DFT results

1. Ag2Co5Cu (Cmmm): PBEsol magnetic moment per atom 1.05 μ_B/atom
2. LaY3Sc4O12 (Pm), at 600 K: r²SCAN a-axis lattice thermal conductivity of a single 100 nm grain 1.7 W/mK, grain-interior phonon thermal conductivity parallel to b at 100 nm grain size 1.6 W/mK, c-axis κ_ph within one 100 nm crystallite 1.7 W/mK